## Cs₂MnP₂O₇ (Pnma, No. 62)
r²SCAN+U results
vibrational entropy (50 K): 50 J/(mol K)
vibrational entropy (100 K): 116 J/(mol K)
vibrational entropy (200 K): 218 J/(mol K)
vibrational entropy (298 K): 296 J/(mol K)
vibrational entropy (600 K): 464 J/(mol K)
vibrational entropy (1000 K): 606 J/(mol K)

## NaSrRhH₆ (F-43m, No. 216)
DFT (r2SCAN) results
vibrational entropy (50 K): 13.5 J/(mol K)
vibrational entropy (100 K): 43.2 J/(mol K)
vibrational entropy (200 K): 93.6 J/(mol K)
vibrational entropy (298 K): 132.3 J/(mol K)
vibrational entropy (600 K): 228.6 J/(mol K)
vibrational entropy (1000 K): 320.4 J/(mol K)

## Pb₂O₃ (Cmcm, No. 63)
r²SCAN+rVV10 results
vibrational entropy (50 K): 23.5 J/(mol K)
vibrational entropy (100 K): 53.5 J/(mol K)
vibrational entropy (200 K): 106.0 J/(mol K)
vibrational entropy (298 K): 146.0 J/(mol K)
vibrational entropy (600 K): 226.0 J/(mol K)
vibrational entropy (1000 K): 288.0 J/(mol K)
experiment: Pb2O3 (P21/c): standard entropy = 152 J/(mol K) (298.15 K)

## AuPS₄ (P-1, No. 2)
r²SCAN+rVV10 results
vibrational entropy (50 K): 32.4 J/(mol K)
vibrational entropy (100 K): 70.8 J/(mol K)
vibrational entropy (200 K): 133.2 J/(mol K)
vibrational entropy (298 K): 180.6 J/(mol K)
vibrational entropy (600 K): 276.0 J/(mol K)
vibrational entropy (1000 K): 350.4 J/(mol K)